When Sr2Cu3InGa4 intermetallic (space group P-4m2) is calculated with r²SCAN, the energy above hull (E_hull) is 65 meV per atom, the atomisation energy per atom is 3.25 eV per atom, the total density of states (TDOS) at E_F is 0.40 per eV per atom, the band-structure Sommerfeld coefficient γ_band is 9.5 mJ/(mol K²) and the crystallographic density D_x is 6.34 g/cc.
When Ta2Ru3In (space group P4/mmm) is calculated with r²SCAN, the energy above hull (E_hull) is 33 meV per atom, the atomisation energy per atom is 6.60 eV per atom, the total density of states (TDOS) at E_F is 0.49 per eV per atom, the band-structure Sommerfeld coefficient γ_band is 6.96 mJ/(mol K²), the crystallographic density D_x is 13.51 g/cc and the ΔE_f with SOC is -0.405 eV per atom.
We ran r²SCAN+rVV10, harmonic on SnSbSe3 (space group R3m) and found that its r2SCAN ZPE is 19.8 meV per atom and its vibrational contribution to the entropy at 298 K using the r²SCAN functional is 222.5 J/(mol K).
When the magnesium nickel oxide MgNiO2 (space group P4/mmm) is calculated with r²SCAN+U, the heat capacity at constant volume (50 K) is 3.6 J/(mol K), the heat capacity at constant volume (100 K) is 22.0 J/(mol K), the heat capacity at constant volume (200 K) is 58.4 J/(mol K), the heat capacity at constant volume (298 K) is 76.8 J/(mol K), the heat capacity at constant volume (600 K) is 93.2 J/(mol K) and the heat capacity at constant volume (1000 K) is 97.2 J/(mol K).
We ran r²SCAN on La2PtSn intermetallic (space group Amm2) and found that its energy above hull (E_hull) is 67 meV per atom, its atomisation energy per atom is 5.24 eV per atom, its total density of states (TDOS) at E_F is 0.39 per eV per atom, its band-structure Sommerfeld coefficient γ_band is 3.72 mJ/(mol K²), its crystallographic density D_x is 8.49 g/cc and its ΔE_f with SOC is -1.020 eV per atom.
When Ti5Co4Al intermetallic (space group P4/mmm) (-3% biaxial strain in the (110) plane) is calculated with PBEsol+DMFT, the γ_el is 48.83 mJ/(mol K²).
When the sodium gallium telluride NaGaTe2 (space group I4/mcm) is calculated with r²SCAN+rVV10, the phonon contribution to the entropy (T = 50 K) is 32.4 J/(mol K), the phonon contribution to the entropy (T = 100 K) is 77.6 J/(mol K), the phonon contribution to the entropy (T = 200 K) is 138.0 J/(mol K), the phonon contribution to the entropy (T = 298 K) is 176.0 J/(mol K), the phonon contribution to the entropy (T = 600 K) is 244.8 J/(mol K) and the phonon contribution to the entropy (T = 1000 K) is 295.6 J/(mol K).
When amorphous Al69Si23Ca8 oxide is calculated with r²SCAN+rVV10 (remark: a learned potential made the glass), the S_vib(300 K) is 1.66 k_B per atom and the E_ZPE is 92.7 meV per atom.
We ran PBEsol+DMFT on the zirconium cobalt nitride Zr8Co2N (space group C2/m) and found that its γ_el is 29.71 mJ/(mol K²).
We ran r²SCAN+rVV10 on the thallium cerium tin sulfide Tl3Ce3SnS8 (space group R-3m) and found that its energy above hull (E_hull) is 65 meV per atom, its atomisation energy per atom is 4.61 eV per atom, its total density of states (TDOS) at E_F is 0.78 per eV per atom, its band-structure Sommerfeld coefficient γ_band is 27.6 mJ/(mol K²), its crystallographic density D_x is 5.41 g/cc and its ΔE_f with SOC is -1.367 eV per atom.
When ordered Sn0.5Ge0.5S (space group Pmc2_1) is calculated with r²SCAN+rVV10, the heat capacity at constant volume (50 K) is 17.0 J/(mol K), the heat capacity at constant volume (100 K) is 31.8 J/(mol K), the heat capacity at constant volume (200 K) is 43.6 J/(mol K), the heat capacity at constant volume (298 K) is 46.8 J/(mol K), the heat capacity at constant volume (600 K) is 49.0 J/(mol K) and the heat capacity at constant volume (1000 K) is 49.6 J/(mol K).
We ran PBEsol on Sc2InAlN4 (space group P2/m) and found that its minimum optical phonon frequency ω_min at the Γ point (imaginary modes negative) is 147.8 cm⁻¹, its direction-averaged optical dielectric constant is 8.498, its directionally averaged linear coefficient of thermal expansion (CTE) at 300 K is 9.787 ppm/°C, its mean Gruneisen parameter ⟨γ⟩ (300 K) is 2.117, its C_P(T = 300 K) is 157.28 J/(mol K) and its entropy at 298.15 K is 140.24 J/(mol K).